Calculated properties

When LiFeAs<sub>2</sub>O<sub>7</sub> (C2, no. 5) is calculated with r²SCANh, the r²SCANh bandgap E<sub>g</sub> is 3.74 eV and the r²SCANh direct–fundamental gap difference is 0.02 eV. When Rb<sub>2</sub>NiCoCl<sub>6</sub> (rubidium nickel cobalt chloride) (P4/mmm, no. 123) is calculated with r²SCANh, the r²SCANh bandgap E<sub>g</sub> is 3.10 eV and the r²SCANh direct–fundamental gap difference is 0.00 eV. When ZnV<sub>2</sub>O<sub>4</sub> (zinc vanadium oxide) (Fd-3m, no. 227) is calculated with r²SCANh, the r²SCANh bandgap E<sub>g</sub> is 1.97 eV and the r²SCANh direct–fundamental gap difference is 0.12 eV. When cesium copper trichloride (C2/c, no. 15) is calculated with r²SCANh, the r²SCANh bandgap E<sub>g</sub> is 2.10 eV and the r²SCANh direct–fundamental gap difference is 0.02 eV. In experiments on CsCuCl3 (hexagonal, P6122), the optical gap is 2.2 eV (film, 298 K, direct, UV-Vis Tauc plot). When CoNbBr<sub>6</sub> (cobalt niobium bromide) (C2, no. 5) is calculated with r²SCANh, the r²SCANh bandgap E<sub>g</sub> is 1.22 eV and the r²SCANh direct–fundamental gap difference is 0.04 eV. We ran r²SCANh on Ca2FeN2 (C2/m) and found that its r²SCANh bandgap E<sub>g</sub> is 1.32 eV and its r²SCANh direct–fundamental gap difference is 0.25 eV. We ran r²SCANh on nickel rhodite (Imma, no. 74) and found that its r²SCANh bandgap E<sub>g</sub> is 2.03 eV and its r²SCANh direct–fundamental gap difference is 0.00 eV.